Simulation summary

H₂InCl₅ (space group #1) by HSE06+D3(BJ) → enthalpy of formation -0.89 eV atom⁻¹
CdAu₂SiTe₄ (space group #121) by PET-OMAD-S (machine-learned potential) → lowest zone-centre optic mode frequency (negative when imaginary) 11.07 cm-1
Sn₂Pt₉Hf (space group #123) by r²SCAN → asymmetry parameter η of the Hf EFG tensor 0.00, main component V_zz of the EFG tensor at Sn 1.44 ×10²¹ V/m², asymmetry parameter η of the Sn EFG tensor 0.00
BeK₂Rb₂AsP (space group #160), -3% uniaxial strain along [11-20] by r²SCAN → lowest zone-centre optic mode frequency (negative when imaginary) 38.38 cm-1, relative permittivity ε_r (electronic contribution, averaged over directions) 4.121, isotropically averaged refractive index n(λ → ∞) 2.030